Calculations on C16H12N2O4S in P-1 with r2SCAN+rVV10 yield an EFG tensor eigenvalue Vzz for S of 16.1 ×10²¹ V/m², a S-site field-gradient asymmetry parameter of 0.44, a magnitude of CQ(S) of 27.1 MHz and a highest nuclear quadrupole resonance frequency of sulfur of 14.0 MHz.
With r²SCAN, we obtain for Y2MgAu3Zn4 in P-4m2 an EFG tensor eigenvalue Vzz for Y of 6.25 ×10²¹ V/m², an Y-site field-gradient asymmetry parameter of 0.44, an EFG tensor eigenvalue Vzz for Mg of -0.44 ×10²¹ V/m², a Mg-site field-gradient asymmetry parameter of 0.00, a magnitude of CQ(Mg) of 2.14 MHz and a highest nuclear quadrupole resonance frequency of magnesium of 0.642 MHz.
With r²SCAN, we obtain for NiAs-type cobalt monoantimonide an EFG tensor eigenvalue Vzz for Co of -1.17 ×10²¹ V/m², a Co-site field-gradient asymmetry parameter of 0.07, a magnitude of CQ(Co) of 11.8 MHz, a highest nuclear quadrupole resonance frequency of cobalt of 2.54 MHz, an EFG tensor eigenvalue Vzz for Sb of 10.9 ×10²¹ V/m² and a Sb-site field-gradient asymmetry parameter of 0.01.
Calculations on CsH3As4O12 in P1 with r²SCAN yield an EFG tensor eigenvalue Vzz for Cs of -2.83 ×10²¹ V/m², a Cs-site field-gradient asymmetry parameter of 0.66, a magnitude of CQ(Cs) of 0.235 MHz and a highest nuclear quadrupole resonance frequency of cesium of 0.048 MHz.
With r2SCAN+U, we obtain for Li4LaCu3F12 in Im-3 an EFG tensor eigenvalue Vzz for Li of 0.06 ×10²¹ V/m², a Li-site field-gradient asymmetry parameter of 0.00, a magnitude of CQ(Li) of 0.058 MHz, a highest nuclear quadrupole resonance frequency of lithium of 0.029 MHz, an EFG tensor eigenvalue Vzz for La of 0.00 ×10²¹ V/m² and an EFG tensor eigenvalue Vzz for Cu of -7.57 ×10²¹ V/m².
Calculations on Co3Al2Si3O12 in Ia-3d with r2SCAN+U yield an EFG tensor eigenvalue Vzz for Co of -2.61 ×10²¹ V/m², a Co-site field-gradient asymmetry parameter of 0.12, a magnitude of CQ(Co) of 26.5 MHz, a highest nuclear quadrupole resonance frequency of cobalt of 5.67 MHz, an EFG tensor eigenvalue Vzz for Al of 0.27 ×10²¹ V/m² and an Al-site field-gradient asymmetry parameter of 0.00.
Calculations on WFeIr2 in Pmmm with r²SCAN yield an EFG tensor eigenvalue Vzz for W of -8.10 ×10²¹ V/m², a W-site field-gradient asymmetry parameter of 0.82, an EFG tensor eigenvalue Vzz for Fe of -2.86 ×10²¹ V/m² and a Fe-site field-gradient asymmetry parameter of 0.90.
With r²SCAN, we obtain for La3RhIn3Si2 in P-62m an EFG tensor eigenvalue Vzz for In of -14.9 ×10²¹ V/m², an In-site field-gradient asymmetry parameter of 0.17, a magnitude of CQ(In) of 278 MHz, a highest nuclear quadrupole resonance frequency of indium of 46.2 MHz, an EFG tensor eigenvalue Vzz for Si of -4.82 ×10²¹ V/m² and a Si-site field-gradient asymmetry parameter of 0.00.
With r²SCAN, we obtain for Rb3NaPb4 in Cmcm an EFG tensor eigenvalue Vzz for Na of -1.50 ×10²¹ V/m², a Na-site field-gradient asymmetry parameter of 0.03, a magnitude of CQ(Na) of 3.76 MHz and a highest nuclear quadrupole resonance frequency of sodium of 1.88 MHz.
Calculations on BaLaPd8B2 in P6/mmm with r²SCAN yield an EFG tensor eigenvalue Vzz for Ba of 11.9 ×10²¹ V/m², a Ba-site field-gradient asymmetry parameter of 0.00, a magnitude of CQ(Ba) of 67.7 MHz, a highest nuclear quadrupole resonance frequency of barium of 33.8 MHz, an EFG tensor eigenvalue Vzz for La of 21.6 ×10²¹ V/m² and a La-site field-gradient asymmetry parameter of 0.00.
With r2SCAN+rVV10, we obtain for Ca4Se3S in P2/c an EFG tensor eigenvalue Vzz for S of -0.26 ×10²¹ V/m², a S-site field-gradient asymmetry parameter of 0.72, a magnitude of CQ(S) of 0.440 MHz and a highest nuclear quadrupole resonance frequency of sulfur of 0.238 MHz.
With r2SCAN+rVV10, we obtain for NaAg2GeF8 in P2/m an EFG tensor eigenvalue Vzz for Na of -2.21 ×10²¹ V/m², a Na-site field-gradient asymmetry parameter of 0.54, a magnitude of CQ(Na) of 5.57 MHz, a highest nuclear quadrupole resonance frequency of sodium of 2.92 MHz, an EFG tensor eigenvalue Vzz for Ag of -7.79 ×10²¹ V/m² and an Ag-site field-gradient asymmetry parameter of 0.78.
With r2SCAN+rVV10, we obtain for Cd2SiTe4 in I-42m an EFG tensor eigenvalue Vzz for Cd of 0.37 ×10²¹ V/m², a Cd-site field-gradient asymmetry parameter of 0.00, an EFG tensor eigenvalue Vzz for Si of 0.65 ×10²¹ V/m², a Si-site field-gradient asymmetry parameter of 0.00, an EFG tensor eigenvalue Vzz for Te of 37.5 ×10²¹ V/m² and a Te-site field-gradient asymmetry parameter of 0.60.
Calculations on LiZnF4 in P2_1/c with r²SCAN yield an EFG tensor eigenvalue Vzz for Li of 0.028 ×10²¹ V/m², a Li-site field-gradient asymmetry parameter of 0.83, a magnitude of CQ(Li) of 0.027 MHz, a highest nuclear quadrupole resonance frequency of lithium of 0.015 MHz, an EFG tensor eigenvalue Vzz for Zn of -4.91 ×10²¹ V/m² and a Zn-site field-gradient asymmetry parameter of 0.24.
With r²SCAN, we obtain for Ti4Ni4Ge7 in I4/mmm an EFG tensor eigenvalue Vzz for Ni of -2.62 ×10²¹ V/m², a Ni-site field-gradient asymmetry parameter of 0.23, a magnitude of CQ(Ni) of 10.3 MHz and a highest nuclear quadrupole resonance frequency of nickel of 5.18 MHz.
With r2SCAN+rVV10, we obtain for Rb2U3Po6 in C2/m an EFG tensor eigenvalue Vzz for Rb of -2.59 ×10²¹ V/m², a Rb-site field-gradient asymmetry parameter of 0.03, a magnitude of CQ(Rb) of 8.35 MHz and a highest nuclear quadrupole resonance frequency of rubidium of 4.17 MHz.
With r²SCAN, we obtain for MnNiZn in Imm2 an EFG tensor eigenvalue Vzz for Mn of -0.55 ×10²¹ V/m², a Mn-site field-gradient asymmetry parameter of 0.14, a magnitude of CQ(Mn) of 4.42 MHz, a highest nuclear quadrupole resonance frequency of manganese of 1.32 MHz, an EFG tensor eigenvalue Vzz for Ni of -2.69 ×10²¹ V/m² and a Ni-site field-gradient asymmetry parameter of 0.78.
With r²SCAN, we obtain for Ru3Rh3Pt in P6_3/m an EFG tensor eigenvalue Vzz for Ru of -0.93 ×10²¹ V/m², a magnitude of CQ(Ru) of 10.3 MHz, a highest nuclear quadrupole resonance frequency of ruthenium of 2.86 MHz, an EFG tensor eigenvalue Vzz for Rh of 0.97 ×10²¹ V/m² and a Rh-site field-gradient asymmetry parameter of 0.68.
Calculations on SrCaIrZn in R3m with r2SCAN+rVV10 yield an EFG tensor eigenvalue Vzz for Sr of -1.30 ×10²¹ V/m², a Sr-site field-gradient asymmetry parameter of 0.00, a magnitude of CQ(Sr) of 9.61 MHz, a highest nuclear quadrupole resonance frequency of strontium of 1.60 MHz, an EFG tensor eigenvalue Vzz for Ca of 0.25 ×10²¹ V/m² and a Ca-site field-gradient asymmetry parameter of 0.00.
With r²SCAN, we obtain for SrAgSn4 in P2_1/m an EFG tensor eigenvalue Vzz for Sr of 1.25 ×10²¹ V/m², a Sr-site field-gradient asymmetry parameter of 0.08, a magnitude of CQ(Sr) of 9.24 MHz, a highest nuclear quadrupole resonance frequency of strontium of 1.54 MHz, an EFG tensor eigenvalue Vzz for Ag of 1.10 ×10²¹ V/m² and an Ag-site field-gradient asymmetry parameter of 0.90.
Calculations on V2Fe3Ge in P6_3/mmc with r²SCAN yield an EFG tensor eigenvalue Vzz for V of -0.48 ×10²¹ V/m², a V-site field-gradient asymmetry parameter of 0.00, a magnitude of CQ(V) of 0.606 MHz, a highest nuclear quadrupole resonance frequency of vanadium of 0.130 MHz, an EFG tensor eigenvalue Vzz for Fe of -7.61 ×10²¹ V/m² and a Fe-site field-gradient asymmetry parameter of 0.10.
Calculations on YBe3As3 in R-3 with r²SCAN yield an EFG tensor eigenvalue Vzz for As of 2.94 ×10²¹ V/m², an As-site field-gradient asymmetry parameter of 0.94, a magnitude of CQ(As) of 22.1 MHz and a highest nuclear quadrupole resonance frequency of arsenic of 12.6 MHz.
Calculations on Bi2MgIrO6 in P2_1/c with r²SCAN yield an EFG tensor eigenvalue Vzz for Bi of -21.5 ×10²¹ V/m², a Bi-site field-gradient asymmetry parameter of 0.84, a magnitude of CQ(Bi) of 219 MHz, a highest nuclear quadrupole resonance frequency of bismuth of 34.4 MHz, an EFG tensor eigenvalue Vzz for Mg of 0.72 ×10²¹ V/m² and a Mg-site field-gradient asymmetry parameter of 0.80.
With r²SCAN, we obtain for Cu4Zn4Al in I4/mmm an EFG tensor eigenvalue Vzz for Cu of -0.74 ×10²¹ V/m², a Cu-site field-gradient asymmetry parameter of 0.44, a magnitude of CQ(Cu) of 3.96 MHz, a highest nuclear quadrupole resonance frequency of copper of 2.04 MHz, an EFG tensor eigenvalue Vzz for Zn of 0.87 ×10²¹ V/m² and a Zn-site field-gradient asymmetry parameter of 0.31.